Simulation summary

Formula	Space group	Functional	Result
BiPbSbSe4	R3m	rev-vdW-DF2	volume of the unit cell (hexagonal axes) 598.9 Å³; number of formula units Z 3; volume per atom 28.52 Å³
bcc elemental sodium	-	AM05	unit cell volume 73.23 Å³; number of atoms in the cell 2; volume per atom 36.61 Å³
Nb4TaN5	C2/m	MACE-MPA-0 (machine-learned potential)	unit cell volume 222.8 Å³; number of formula units Z 2
AuAg2Ta3	C2/m	GGA-PBEsol	unit cell volume (12 atoms) 202.7 Å³
AgNaTeI6	R3	r2SCAN+D3(BJ)	conventional cell volume (hexagonal axes) 1001 Å³; number of formula units Z 3; volume per atom 37.06 Å³
Ag5Mg4	P6_3/mcm	r²SCAN	unit cell volume (18 atoms) 326.7 Å³
Fe2K6O5	Cm	HSE	cell volume 530.0 Å³; number of atoms in the cell 26
V4Ni2C	Fd-3m	r²SCAN	volume of the unit cell (112 atoms) 1284 Å³
CuGeAsS	Pmn2_1	r²SCAN	unit cell volume (8 atoms) 160.7 Å³
La2RhPd	P4/mmm	DFT-LDA	volume of the unit cell (4 atoms) 88.58 Å³
Ga3PtSr2	P-6m2	r²SCAN	cell volume V 150.4 Å³; number of atoms in the cell 6; volume per atom 25.07 Å³
Sc3AlN4	R-3m	PET-MAD-S 1.6 (machine-learned potential)	unit-cell volume (hexagonal axes) 252.1 Å³; number of formula units Z 3
AgNiAs	F-43m	optB88-vdW	cell volume 204.6 Å³; number of formula units Z 4
alpha-TeO2	P41212	HSE	unit-cell volume (Z = 4) 181.4 Å³
C15 Al2Sc	Fd-3m	DFT-LDA	unit cell volume 413.8 Å³; number of formula units Z 8
VCr3B8	P6/mmm	HSE	unit-cell volume 94.00 Å³; number of formula units Z 1